Computed values

Q: What does HSE06 hybrid DFT give for a substitutional Al impurity at the Zn site (Al_Zn) in monoclinic AgZnInSe3 (space group Cm, No. 8)?
A: The (1+/0) defect level above the top of the valence band is 0.94 eV and the (1+/0) defect level below the bottom of the conduction band is 0.01 eV.

When TlBr (Pm-3m) is measured, the cohesive energy is 2.4 eV per atom, the density is 7.6 g/cm³ and the formation enthalpy is -173 kJ/mol (CsCl type).
Q: What does r²SCAN+rVV10 give for B2 thallous bromide?
A: The ΔE_hull is 0.0 meV per atom, the E_coh is 2.87 eV/atom, the theoretical density is 7.68 g/cm^3 and the formation enthalpy with spin-orbit coupling is -0.868 eV/atom.

Q: What does r2SCAN meta-GGA give for hexagonal TiNi4Pt (space group P6/mmm, No. 191)?
A: The average imaginary part of the interband relative permittivity (800–2500 nm) is 56.

Task: estimate the r2SCAN meta-GGA result for a (100) slab of orthorhombic Cr3AlB4 (space group Pmmm, No. 47) (terminated by AlB4 over 3 Cr).
Answer: work function φ 4.85 eV

Task: estimate the r2SCAN meta-GGA result for Nb2Zn (space group P42/mnm).
Answer: absorptive part of the interband relative permittivity at 3 eV 16 and absorptive part of the interband relative permittivity at 5 eV 11

Q: What does r²SCAN+U give for trigonal BaNpTiO6 (space group P-31c, No. 163)?
A: The Ti 3d PDOS per atom integrated over occupied states is 1.9, the occupied Ti 3d band centre relative to the VBM is -3.13 eV, the O 2p PDOS per atom integrated over occupied states is 4.7 and the occupied O 2p band centre relative to the VBM is -2.38 eV.

Task: estimate the r2SCAN meta-GGA result for tetragonal Ti5FeRu4 (space group P4/mmm, No. 123).
Answer: Ti 3d PDOS per atom integrated over occupied states 2.8, occupied Ti 3d band center relative to the Fermi level -2.55 eV, Fe 3d PDOS per atom integrated over occupied states 6.9, occupied Fe 3d band center relative to the Fermi level -1.89 eV, Ru 4d PDOS per atom integrated over occupied states 7.4 and occupied Ru 4d band center relative to the Fermi level -2.96 eV

Task: estimate the HLE17 result for a neutral Pb vacancy (site 1 of 2) in NaAlPb2O6 (space group R3) (40-atom cell).
Answer: total magnetic moment per cell 4.005 μ_B and maximum atom-resolved spin moment 0.687 μ_B

Q: What does r2SCAN meta-GGA give for a neutral Pb vacancy (V_Pb) in trigonal Ba3ScPb2O9 (space group P-3m1, No. 164) (30-atom cell) (remark: doubtful: the cell, or its vacuum, may be too small for this result)?
A: The mean outward relaxation of the nearest neighbours around the defect is 0.186 Å and the maximum host-atom displacement is 0.706 Å.

Q: What does r2SCAN meta-GGA give for trigonal Ta3VGa2C2 (space group P3m1, No. 156)?
A: The average net Bader charge per Ta atom is 1.32 e, the average net Bader charge per V atom is 1.25 e, the average net Bader charge per Ga atom is -0.66 e and the average net Bader charge per C atom is -1.95 e.

Task: estimate the HSEsol result for rhombohedral ordered In0.5Al0.5Sb (space group R3m, No. 160) (+1.6% uniaxial strain along [11-20], other dimensions held).
Answer: calculated energy band gap 0.82 eV

Q: What does DFT-LDA give for orthorhombic ordered Hg0.25Mg0.75Te (space group Amm2, No. 38)?
A: The heat of formation is -0.66 eV/atom.